triclinic KSeO₄F in P1̄, triclinic was studied in SevenNet-l3i5 (machine-learned potential), where its cell volume V (Z = 2) equals 235.7 Å³.
Within PBEsol, orthorhombic GaSbSeTe₂ in Imm2, orthorhombic is found to have a cell volume V of 530.5 Å³ and a number of formula units Z of 4.
As3BN4 in P-43m was studied in LAK, where its cell volume V (Z = 1) equals 98.55 Å³.
Within r²SCAN, orthorhombic rhodium silicide Rh₂Si in Pnma, orthorhombic is found to have a cell volume V of 157.6 Å³ and a number of formula units Z of 4.
cubic intermetallic NiFe in Pm3̄m, cubic was studied in LDA, where its cell volume V (2 atoms) equals 21.21 Å³.
Within r²SCAN, perovskite KTaO₃ is found to have a cell volume V of 63.79 Å³, a number of atoms in the cell of 5 and a volume per atom of 12.76 Å³.
monoclinic intermetallic CoIrPt₄Al₈ in C2/m, monoclinic was studied in PBEsol, where its cell volume V (28 atoms) equals 414.6 Å³.
tetragonal intermetallic CaPdAuAg in I4̄m2, tetragonal was studied in PBEsol, where its cell volume V equals 144.7 Å³ and its number of formula units Z equals 2.